First-principles data

* Nb₅Ga₃ (space group I4/mcm): rev-vdW-DF2 unit cell volume (32 atoms) 536.3 Å³
* Pd₅PtCu₂ (space group I4/mmm): r²SCAN+SOC unit cell volume 226.0 Å³, number of formula units Z 2
* α-ThSi2-type LaGe2 (space group I41/amd): HSEsol unit cell volume (12 atoms) 278.9 Å³, volume per atom 23.24 Å³
* HfNbCN (space group R3m): MACE-MPA-0 (machine-learned potential) unit cell volume (hexagonal axes) 138.3 Å³, number of formula units Z 3
* Hf₂Sn₃S₄Se₆ (space group P3m1): r²SCAN+D3(BJ) unit cell volume 368.5 Å³, number of atoms in the cell 15
* KLiMgSe₂ (space group I4̄m2): r²SCAN+rVV10 unit cell volume (10 atoms) 245.5 Å³
* Mn₄FePtPd₄ (space group P4mm): MACE-MPA-0 (machine-learned potential) (remark: not the ground state; doubtful: it relaxed to a cell whose proportions differ from the given one's by over 8%) unit cell volume 149.3 Å³, number of atoms in the cell 10
* HgSbS2 (space group P3m1): PBE unit cell volume 120.4 Å³, number of atoms in the cell 4
* Si₂Te₃ (space group P3̄1m): r²SCAN+rVV10 unit cell volume (Z = 2) 329.5 Å³, volume per atom 32.95 Å³
* HfZrS₃Se (space group P3m1): MACE-MPA-0+D3(BJ) (machine-learned potential) unit cell volume 134.5 Å³, number of formula units Z 1, volume per atom 22.41 Å³
* ilmenite-type MgGeO₃ (space group R3̄): PBE+D3(BJ) unit cell volume (hexagonal axes, Z = 6) 302.8 Å³, volume per atom 10.09 Å³
* Ga₅P₂As₂Sb (space group R3m): PBE unit cell volume (hexagonal axes) 712.5 Å³, number of atoms in the cell 30, volume per atom 23.75 Å³
* HfNiSi (space group R3̄m): r²SCAN+rVV10 unit cell volume (hexagonal axes) 578.8 Å³, number of formula units Z 12, volume per atom 16.08 Å³
* HfWN₃ (space group R3̄): PBEsol unit cell volume (hexagonal axes, Z = 6) 346.5 Å³
* Mg₃Y₄Sn (space group R3̄m): r2SCAN unit cell volume (hexagonal axes) 645.0 Å³, number of atoms in the cell 24, volume per atom 26.87 Å³
* C₆Te₂F₁₂ (space group P2₁/c): r2SCAN unit cell volume (Z = 2) 599.2 Å³, volume per atom 14.98 Å³